Simulation summary

Q: What does SevenNet-l3i5 (machine-learned potential) give for Bi1 Co2 Cu2 In2 Sb1 (No. 1)?
A: The cell volume V (Z = 1) is 142.6 Å³.

Task: estimate the r²SCAN+SOC result for Al3 Pt4 Ti1 (No. 123).
Answer: unit-cell volume (8 atoms) 118.1 Å³

Q: What does r2SCAN give for F12 K2 Mg1 Zn3 (No. 166)?
A: The unit cell volume (hexagonal axes) is 799.7 Å³, the number of atoms in the cell is 54 and the volume per atom is 14.81 Å³.

Q: What does r2SCAN give for Cs2NaNF6 (Fm-3m)?
A: The unit cell volume is 627.1 Å³ and the number of formula units Z is 4.

Q: What does r2SCAN give for Li3AmSb2 (P-3m1)?
A: The conventional cell volume is 133.9 Å³ and the number of formula units Z is 1.

Task: estimate the EAM (force field) result for Mo5 Ta1 Ti3 (No. 8).
Answer: conventional cell volume (Z = 2) 295.2 Å³

Q: What does r²SCAN+D3(BJ) give for gamma′-gallium monoselenide?
A: The unit cell volume (hexagonal axes) is 295.2 Å³, the number of formula units Z is 6 and the volume per atom is 24.60 Å³.

Task: estimate the LDA result for In4P3As (Amm2).
Answer: cell volume 408.8 Å³ and number of formula units Z 2

Q: What does LDA give for Cd1 Cu4 Sc1 (No. 216)?
A: The unit cell volume is 323.6 Å³ and the number of formula units Z is 4.

Task: estimate the PBEsol result for B1 Ga1 P2 Si4 (No. 82).
Answer: volume of the unit cell 277.9 Å³ and number of formula units Z 2

Task: estimate the r2SCAN result for As1 Bi1 O6 Sr2 (No. 36).
Answer: cell volume V 662.4 Å³ and number of formula units Z 4

Task: estimate the r2SCAN result for Ir1 Mn1 Rh2 S8 (No. 10).
Answer: conventional cell volume (Z = 1) 188.0 Å³

Task: estimate the r²SCAN+rVV10 result for As1 In4 Sb3 (No. 215).
Answer: unit cell volume 263.8 Å³ and number of formula units Z 1

Q: What does r²SCAN+rVV10 give for C₁₄H₄₀N₁₂O₁₂Pt₂ (No. 2)?
A: The unit cell volume is 660.8 Å³ and the number of atoms in the cell is 80.

Q: What does SevenNet-l3i5 (machine-learned potential) give for Hf3 O1 (No. 163)?
A: The unit cell volume is 276.3 Å³ and the number of formula units Z is 4.

Q: What does PET-MAD-S 1.6 (machine-learned potential) give for C1 Hf1 N1 Ti1 (No. 160)?
A: The unit cell volume (hexagonal axes) is 131.8 Å³ and the number of formula units Z is 3.

Task: estimate the r2SCAN result for F4 Na1 Ti1 (No. 60).
Answer: cell volume 315.1 Å³ and number of formula units Z 4

Q: What does SevenNet-0 (machine-learned potential) give for Au2 Cu1 Zr6 (No. 12)?
A: The unit cell volume (Z = 2) is 375.4 Å³.

Task: estimate the r2SCAN result for dirubidium molybdate (Rb₂MoO₄) (No. 227).
Answer: cell volume (56 atoms) 1096 Å³

Q: What does SevenNet-0 (machine-learned potential) give for As2 Br2 Mn1 V1 (No. 6) (remark: doubtful: it relaxed to a cell whose proportions differ from the given one's by over 8%)?
A: The cell volume V (Z = 1) is 122.9 Å³.

Task: estimate the r2SCAN result for AgCuAl6 (Fm-3m).
Answer: unit cell volume 500.0 Å³ and number of atoms in the cell 32

Q: What does r2SCAN give for Mo3 Nb1 Ru4 (No. 187)?
A: The volume of the unit cell is 118.8 Å³ and the number of atoms in the cell is 8.

Q: What does r²SCAN+rVV10 give for AlAs7 (P212121)?
A: The unit-cell volume (Z = 4) is 826.2 Å³.

Q: What does PET-OMat-S (machine-learned potential) give for C3 Ge1 Mo1 Ti1 (No. 156)?
A: The unit cell volume (Z = 2) is 153.7 Å³.

Task: estimate the rev-vdW-DF2 result for B20 iron monosilicide.
Answer: cell volume V (Z = 4) 87.28 Å³

Task: estimate the r2SCAN result for Al1 Pt4 Zn3 (No. 139).
Answer: conventional cell volume 226.9 Å³ and number of formula units Z 2

Q: What does r2SCAN give for wurtzite boron nitride?
A: The conventional cell volume (4 atoms) is 23.60 Å³ and the volume per atom is 5.900 Å³.

Task: estimate the r2SCAN result for Au1 In1 Sr2 (No. 38).
Answer: conventional cell volume 261.8 Å³ and number of formula units Z 2

Q: What does r2SCAN give for Hg1 Se2 (No. 225)?
A: The conventional cell volume is 306.9 Å³, the number of formula units Z is 4 and the volume per atom is 25.57 Å³.

Q: What does r2SCAN give for Lu1 N1 O1 Zn1 (No. 51)?
A: The volume of the unit cell (Z = 2) is 106.9 Å³.

Task: estimate the HSE06 result for C6 Si5 W1 (No. 21).
Answer: cell volume V 260.6 Å³ and number of atoms in the cell 24

Q: What does vdW-DF3-opt2 give for YZn2Ga2 (I4/mmm)?
A: The cell volume V is 178.3 Å³ and the number of formula units Z is 2.